Simulation summary

Ru2CrAl [P4/mmm] | r²SCAN | E_hull: 44 meV per atom | cohesive energy of the solid: 5.25 eV per atom | DOS(EF): 0.94 per eV per atom | unrenormalised electronic heat capacity coefficient: 8.92 mJ/(mol K²) | crystallographic density Dx: 8.83 g cm⁻³
LaRhCu4 [Cmmm] | r²SCAN | E_hull: 0.0 meV per atom | cohesive energy of the solid: 4.47 eV per atom | DOS(EF): 0.31 per eV per atom | unrenormalised electronic heat capacity coefficient: 4.38 mJ/(mol K²) | crystallographic density Dx: 8.79 g cm⁻³
Ta₂Co [I4/mcm] | PBEsol+DMFT | electronic specific heat coefficient: 6.054 mJ/(mol K²)
Ca5N2S2 [C2/m] | r²SCAN | vibrational entropy at 50 K: 13.5 J/(mol K) | vibrational entropy at 100 K: 59.4 J/(mol K) | vibrational entropy at 200 K: 157.5 J/(mol K) | vibrational entropy at 298 K: 232.2 J/(mol K) | vibrational entropy at 600 K: 378.9 J/(mol K) | vibrational entropy at 1000 K: 491.4 J/(mol K)
ZrNi4Ag [F-43m] | PBEsol+DMFT | electronic specific heat coefficient: 14.046 mJ/(mol K²)
Nb₂CuCS₂ [P3m1], under biaxial strain of -1.5% in the (112̄0) plane | PBEsol+DMFT | electronic specific heat coefficient: 4.284 mJ/(mol K²)
alpha-GeTe [R3m] | GGA-PBEsol | average Grüneisen parameter at 300 K: 1.304 | Cp at 300 K: 49.56 J/(mol K) | entropy at 298.15 K: 88.32 J/(mol K) [experimental value: heat capacity = 52.51 J/(mol K) (298 K), standard entropy = 91 J/(mol K) (trigonal)]
Cr₄Co₁₁H₁₅ [I4/m], double counting: fixed, bands: pbesol, kelvin: 600 | PBEsol+DMFT at 600 K with a fixed double counting | relative DMFT spectral weight of the magnetic ions at the poorer gap edge (taken as 0 for no gap or a gap set by a wide band): 0.00 % | electronic heat capacity coefficient by DMFT: 144 mJ/(mol K²)
Cu₂ZnGeSe₂S₂ [Fmm2] | r²SCAN | vibrational entropy at 50 K: 32.0 J/(mol K) | vibrational entropy at 100 K: 93.6 J/(mol K) | vibrational entropy at 200 K: 195.2 J/(mol K) | vibrational entropy at 298 K: 266.4 J/(mol K) | vibrational entropy at 600 K: 400.0 J/(mol K) | vibrational entropy at 1000 K: 500.8 J/(mol K)
IrZn₆ [Fm3̄m] | r²SCAN | E_hull: 49 meV per atom | cohesive energy of the solid: 2.44 eV per atom | DOS(EF): 0.30 per eV per atom | unrenormalised electronic heat capacity coefficient: 4.90 mJ/(mol K²) | crystallographic density Dx: 9.28 g cm⁻³ | formation energy per atom including spin-orbit coupling: -0.159 eV per atom
TaTe₄ [P4/mcc] | GGA-PBEsol | min. optical phonon freq. at Γ (imag. as negative): 51.06 cm^-1 | average linear CTE at 300 K: 12.34 10⁻⁶/K | linear thermal expansivity normal to the c-axis at 300 K: 20.12 10⁻⁶/K | CTE ∥ c at 300 K: -3.224 10⁻⁶/K | average Grüneisen parameter at 300 K: 0.980 | Cp at 300 K: 122.70 J/(mol K)
Hf₂VGe₂ [P4/mbm] | PBEsol+DMFT | electronic specific heat coefficient: 7.420 mJ/(mol K²)
Ta2NbW [Fm-3m] | r²SCAN | E_hull: 10 meV per atom | cohesive energy of the solid: 7.63 eV per atom | DOS(EF): 1.02 per eV per atom | unrenormalised electronic heat capacity coefficient: 9.60 mJ/(mol K²) | crystallographic density Dx: 15.28 g cm⁻³ | formation energy per atom including spin-orbit coupling: -0.045 eV per atom
TeO3 [R-3c], at 6 GPa | PET-OMAD-S (machine-learned potential) | entropy at 298.15 K: 67.52 J/(mol K) [experimental value: TeO3 (R-3c) at ambient pressure: standard entropy = 63.48 J/(mol K) (298 K)]
La₂ScNiIr₂Sn₃ [Amm2] | r²SCAN | E_hull: 97 meV per atom | cohesive energy of the solid: 5.26 eV per atom | DOS(EF): 0.46 per eV per atom | unrenormalised electronic heat capacity coefficient: 9.72 mJ/(mol K²) | crystallographic density Dx: 9.63 g cm⁻³ | formation energy per atom including spin-orbit coupling: -0.746 eV per atom
Cu₂ZnSbS₄ [I4̄2m] | r²SCAN | E_hull: 101 meV per atom | cohesive energy of the solid: 3.35 eV per atom | DOS(EF): 0.41 per eV per atom | unrenormalised electronic heat capacity coefficient: 7.76 mJ/(mol K²) | crystallographic density Dx: 4.49 g cm⁻³ | formation energy per atom including spin-orbit coupling: -0.393 eV per atom